Simulation summary

Ba$_{2}$MgAu$_{3}$Zn$_{4}$ (P$\bar{4}$m2, tetragonal)
functional: DFT-r2SCAN
number of electrons in occupied 5p states per Ba atom: 6.0
occupied Ba 5p band center relative to the Fermi level: -13.77 eV
number of electrons in occupied 5d states per Au atom: 9.8
occupied Au 5d band center relative to the Fermi level: -4.79 eV
number of electrons in occupied 3d states per Zn atom: 10
occupied Zn 3d band center relative to the Fermi level: -7.53 eV

Sr$_{2}$Pd$_{3}$P$_{3}$ (Immm, orthorhombic), electrons
functional: r2SCAN + SOC
remark: The undoped crystal's own electrons and holes change the coefficient by 10 μV/K or more up to 10²¹ per cm³ at 300 K, up to 10²¹ at 600 K and up to 10²¹ at 900 K, and the second set's often at heavier doping and lower temperature too. Those values hang on the overlap, and on giving electrons and holes the same relaxation time. r2SCAN can close a real gap
thermoelectric power (TEP) at 900 K with doping of 1e+18 per cubic centimetre: -2 μV K⁻¹
thermoelectric power (TEP) at 900 K with doping of 1e+19 per cubic centimetre: -2 μV K⁻¹
thermoelectric power (TEP) at 900 K with doping of 1e+20 per cubic centimetre: -2 μV K⁻¹
thermoelectric power (TEP) at 900 K with doping of 1e+21 per cubic centimetre: -3 μV K⁻¹

PdNiIn$_{2}$ (P4/mmm, tetragonal)
functional: DFT-PBEsol
room-temperature resistivity: 10 uOhm cm

Ge$_{2}$SeS (P2$_{1}$/m, monoclinic)
functional: r2SCAN + SOC
remark: The undoped crystal's own electrons and holes change the coefficient by 10 μV/K or more up to 10¹⁸ per cm³ at 900 K, and the second set's often at heavier doping and lower temperature too. Those values hang on the gap, and on giving electrons and holes the same relaxation time. r2SCAN usually makes a gap too narrow. HSE06 gives these bands a gap of 1.52 eV
intrinsic S at T = 600 K (DOS scattering model): -307 μV K⁻¹
intrinsic S at T = 900 K (DOS scattering model): -246 μV K⁻¹

Li2CeYSe4 (P2/m)
functional: DFT-r2SCAN
hole effective mass along b: 19 m0

HfRuSi (P$\bar{6}$2m, hexagonal)
functional: DFT-r2SCAN
calculated E$_{g}$ (with SOC): 0.00 eV

K$_{3}$BaPu$_{2}$O$_{9}$ (Cm, monoclinic)
functional: r2SCAN shifted to the HSE06 gap
long-wavelength refractive index: 2.06
high-frequency dielectric constant ε$_{∞}$: 4.22
n at 589 nm: 2.16
birefringence Δn at long wavelengths: 0.035
refractive-index anisotropy at 589 nm: 0.039
direct optical absorption onset E$_{onset}$ at 1 μm⁻¹: 2.68 eV

ScSb$_{3}$S$_{6}$ (P2$_{1}$/m, monoclinic), electrons
functional: r2SCAN + SOC
remark: The undoped crystal's own electrons and holes change the coefficient by 10 μV/K or more up to 10¹⁸ per cm³ at 900 K, and the second set's often at heavier doping and lower temperature too. Those values hang on the gap, and on giving electrons and holes the same relaxation time. r2SCAN usually makes a gap too narrow. HSE06 gives these bands a gap of 1.38 eV
peak τ-scaled power factor σS²/τ at 300 K: 5.6 ×10¹⁰ W/(m K² s)
peak τ-scaled power factor σS²/τ at 600 K: 11 ×10¹⁰ W/(m K² s)
peak τ-scaled power factor σS²/τ at 900 K: 15 ×10¹⁰ W/(m K² s)

La6In5Sb (Immm)
functional: DFT-r2SCAN
number of electrons in occupied 5d states per La atom: 2.2
occupied La 5d band center relative to the Fermi level: -1.84 eV
number of electrons in occupied 4f states per La atom: 0.1
occupied La 4f band center relative to the Fermi level: -1.13 eV
number of electrons in occupied 5s states per In atom: 1.2
occupied In 5s band center relative to the Fermi level: -5.36 eV

V$_{2}$Al$_{3}$ (C2/m, monoclinic)
functional: DFT-HSE06
lowest zone-centre optic mode frequency (negative when imaginary): 192.6 cm-1

Mg$_{6}$IrGa$_{2}$ (P$\bar{6}$2m, hexagonal)
functional: DFT-r2SCAN
B$_{0}$: 61 GPa

MnTiSe$_{3}$ (C2/m, monoclinic)
functional: DFT-HSE06
calculated smallest direct gap: 0.58 eV

Am$_{2}$ClF$_{6}$ (C2/m, monoclinic)
functional: DFT-r2SCAN
spontaneous magnetization: 0.94 T
spin polarisation P(E$_{F}$): 100 %

C22H42N4NiO6 (P-1)
functional: r2SCAN+rVV10
N$_{V}$ (300 K): 5.5e+20 per cm³
energy offset ΔE to the next same-spin valence band: 0.89 eV
energy distance to the opposite-spin VBM: 0.89 eV

amorphous Ge24Sb19Se44S13
functional: r2SCAN+rVV10
remark: a learned potential made the glass
ρ: 4.57 g/cm³

MgZn$_{4}$Bi (F$\bar{4}$3m, cubic)
functional: DFT-r2SCAN
R at λ = 450 nm: 85 %
R at λ = 550 nm: 83 %
R at λ = 633 nm: 83 %
R at λ = 650 nm: 84 %